* RbTlIn<sub>2</sub>Se<sub>2</sub> (rubidium thallium indium selenide) (P-1, triclinic): r²SCAN (remark: doubtful: the cell and its end members may not have kept one structure) ΔE<sub>mix</sub> vs. Cmcm RbInSe and Cmcm TlInSe -16.71 meV per atom